Calculated properties

## Sr₂MgPt₄Al₃ (P-4m2, #115)
r2SCAN results
interband ε2 at 0.5 eV: 66
interband ε2 at 0.75 eV: 58
interband ε2 at 1 eV: 35
interband ε2 at 1.25 eV: 26
interband ε2 at 1.5 eV: 18
interband ε2 at 2 eV: 14

## Ge₅S₂Se₂Te (R3m, #160)
HSE06 results
volume per atom: 23.1 Å³ per atom

## Sc₆Co₅Zn (Immm, #71)
r2SCAN results
net magnetization: 0.20 μB per atom

## Lu2SiO5 (P21/c), P on Si's site, in the growth that favours it most
r2SCAN with HSE06 band edges results
energy of defect formation with the Fermi level at the gap centre: -0.23 eV